Computed values

With DFT-r2SCAN, we obtain for TiCu2 in I4/mmm a formation energy relative to the convex hull of 11 meV/atom, an energy of cohesion of 4.28 eV atom⁻¹, a total density of states (TDOS) at E_F of 0.30 per eV per atom, a bare Sommerfeld coefficient of 2.16 mJ/(mol K²) and a density of 7.34 g/cm3.
Calculations on Ti2HfGa5 in I4mm (on the lattice of Sc2HfGa5) with PBEsol+DMFT yield a Sommerfeld coefficient γ of 13.760 mJ/(mol K²).
Calculations on Ni7Mg in Fm-3m ((001) biaxial strain, ε_∥ = +1%, ε_⊥ = 0) with PBEsol+DMFT yield a Sommerfeld coefficient γ of 113.12 mJ/(mol K²).
Calculations on In3Sn in I4/mmm with DFT-r2SCAN yield an energy of cohesion of 2.55 eV atom⁻¹, a total density of states (TDOS) at E_F of 0.45 per eV per atom, a bare Sommerfeld coefficient of 4.28 mJ/(mol K²), a density of 7.22 g/cm3 and an E_form (SOC) of 0.063 eV atom⁻¹.
With DFT-r2SCAN, we obtain for Ti7VN8 in Fm-3m a gravimetric heat capacity (T = 300 K) of 0.611 J/g·K and an electronic specific heat C_el of 5 J/(mol K).
Calculations on Au3Sn2Te2 in C2/m with r2SCAN+rVV10 yield a formation energy relative to the convex hull of 138 meV/atom, an energy of cohesion of 3.37 eV atom⁻¹, a total density of states (TDOS) at E_F of 0.35 per eV per atom, a bare Sommerfeld coefficient of 5.81 mJ/(mol K²), a density of 10.18 g/cm3 and an E_form (SOC) of -0.027 eV atom⁻¹.
With DFT-r2SCAN, we obtain for zinc monosulfide (ZnS) in P3m1 a S_vib(50 K) of 5.8 J/(mol K), a S_vib(100 K) of 18.2 J/(mol K), a S_vib(200 K) of 41.4 J/(mol K), a S_vib(298 K) of 58.4 J/(mol K), a S_vib(600 K) of 91.4 J/(mol K) and a S_vib(1000 K) of 116.4 J/(mol K). In the lab, ZnS (cubic (α), F-43m) shows a standard entropy of 58 J/(mol K).
With DFT-r2SCAN, we obtain for RuCuGa2 in Cmme a formation energy relative to the convex hull of 45 meV/atom, an energy of cohesion of 4.25 eV atom⁻¹, a total density of states (TDOS) at E_F of 0.31 per eV per atom, a bare Sommerfeld coefficient of 2.92 mJ/(mol K²) and a density of 9.43 g/cm3.
Calculations on Ba2NiO4 in I4/mmm with r2SCAN+U yield a heat capacity C_v at 50 K of 30.1 J/(mol K), a heat capacity C_v at 100 K of 77.7 J/(mol K), a heat capacity C_v at 200 K of 133.0 J/(mol K), a heat capacity C_v at 298 K of 153.3 J/(mol K), a heat capacity C_v at 600 K of 168.7 J/(mol K) and a heat capacity C_v at 1000 K of 172.2 J/(mol K).
Calculations on ErSCl in Pmmn with r2SCAN+rVV10 yield a heat capacity C_v at 50 K of 23.1 J/(mol K), a heat capacity C_v at 100 K of 45.6 J/(mol K), a heat capacity C_v at 200 K of 64.2 J/(mol K), a heat capacity C_v at 298 K of 69.6 J/(mol K), a heat capacity C_v at 600 K of 73.5 J/(mol K) and a heat capacity C_v at 1000 K of 74.4 J/(mol K).
With PBEsol+DMFT, we obtain for CrVCoSi in F-43m a Sommerfeld coefficient γ of 1.092 mJ/(mol K²).
With DFT-PBEsol, we obtain for ordered Mg0.5Zn0.5O in P-4m2 an average linear CTE at 300 K of 4.487 ppm/K, a Grüneisen parameter at 300 K of 0.664, a C_p(300 K) of 38.42 J/(mol K) and a 298.15 K entropy of 37.46 J/(mol K).
Calculations on SrNiSn3 in I4mm with PBEsol+DMFT yield a Sommerfeld coefficient γ of 4.270 mJ/(mol K²).
Calculations on ordered Hf1.5Zr1.5Ru2Ir in P4/mmm with PBEsol+DMFT yield a Sommerfeld coefficient γ of 7.206 mJ/(mol K²).
Calculations on Tl2InUTe4 in P2/m with r2SCAN+rVV10 yield a formation energy relative to the convex hull of 58 meV/atom, an energy of cohesion of 3.52 eV atom⁻¹, a total density of states (TDOS) at E_F of 0.28 per eV per atom, a bare Sommerfeld coefficient of 5.28 mJ/(mol K²), a density of 7.71 g/cm3 and an E_form (SOC) of -0.561 eV atom⁻¹.
Calculations on Zr6CuGe2 in P-62m with PBEsol+DMFT yield a Sommerfeld coefficient γ of 23.148 mJ/(mol K²).